Simulation summary

PBEsol predicts that Ge3N4 (I-43d) has a cell volume V (Z = 4) of 316.2 Å³.

r2SCAN gives monoclinic CsSbO2 (C2/c, no. 15) a cell volume of 385.6 Å³ and a number of atoms in the cell of 16.

r2SCAN predicts that YZrGe (I4/mmm) has a volume of the conventional unit cell (12 atoms) of 275.6 Å³.

r²SCAN+U predicts that orthorhombic Fe3Pb4O8 (Amm2, no. 38) has a unit cell volume of 910.8 Å³ and a number of atoms in the cell of 60.

r²SCAN+rVV10 predicts that monoclinic KLuC2O6 (C2/c, no. 15) has a cell volume V of 494.0 Å³ and a number of atoms in the cell of 40.

PBE predicts that monoclinic ordered FeGe0.5Si0.5 (P21, no. 4) has a volume of the unit cell (8 atoms) of 95.34 Å³.

PBE+U gives orthorhombic Ti2MnP2O10 (Fdd2, no. 43) a unit cell volume (Z = 8) of 1372 Å³.

PBEsol gives hexagonal NbCuLi2O4 (P-6m2, no. 187) a unit cell volume (8 atoms) of 90.81 Å³ and a volume per atom of 11.35 Å³.